At the r2SCAN+D3(BJ) level, P_O (site 2 of 3) in Ru2O5 (C2/c, no. 15) (1 in 20) shows a substitution energy of -0.38 eV.
At the HSE level, Ag_Mo in Chevrel-phase Mo3Se4 (1 in 12) shows a substitution energy of 1.85 eV.
According to SevenNet-l3i5 (machine-learned potential), B_C (site 1 of 3) in Y4C5 (Pbam, no. 55) (1 in 20) has a substitution energy of 0.80 eV.
According to vdW-DF3-opt2, Sc_Hf (14-fold site) in Hf2NiCu3Al2 (P3m1, no. 156) (1 in 8) has a substitution energy of -0.12 eV.
At the r²SCAN level, Mn_Si in γ-pentaniobium trisilicide (1 in 12) shows a substitution energy of 2.43 eV.
According to r2SCAN+SOC, As_Pd in TaPd (P4/nmm, no. 129) (1 in 16) (remark: doubtful: it includes the strain energy of another functional's geometry) has a substitution energy of 0.61 eV.
At the BLYP level, Se_Cd in rock-salt cadmium sulfide (Fm-3m, no. 225) (1 in 27) (remark: doubtful: it includes the strain energy of another functional's geometry) shows a substitution energy of 2.00 eV.
According to r²SCAN, Pd_Ir in CaZrIr4Si4 (P4/mmm, no. 123) (1 in 12) has a substitution energy of 0.67 eV.